Simulation summary

formula & space group & method & result \\
\hline
AgHgNiF$_{6}$ & C2/c, No. 15 & r2SCAN+U & hole mass m$_{h}$ at 25 degrees from [101] 4.1 m_0; hole mass m$_{h}$ at 3 degrees from [10$\bar{1}$] 8.7 m_0; m*$_{h}$,b 13 m_0 \\
Sb8Se9S3 & P-1 & r2SCAN+rVV10 & m$_{h}$* (8° from b) 0.86 m_0; hole eff. mass (6° from a) 1.3 m_0; hole mass 6° off the ab-plane normal 2.0 m_0 \\
Hf2Rh2BiSb & Pm & r2SCAN meta-GGA & m*$_{h}$,b 0.43 m_0; m* of holes at 9° from the normal to (100) 0.47 m_0; hole mass 9° off the c-axis 0.54 m_0 \\
YCu$_{5}$S$_{4}$ & Immm, No. 71 & r2SCAN meta-GGA & hole eff. mass (a direction) 0.26 m_0; m*$_{h}$,b 0.73 m_0; m$_{h}$* along c 2.7 m_0 \\